At the PBE level, rutile-type TaO2 shows a cell volume V of 71.90 Å³ and a number of formula units Z of 2.

At the PBEsol level, Cd3SSe2 (Immm, no. 71) shows a cell volume V of 256.8 Å³ and a number of atoms in the cell of 12.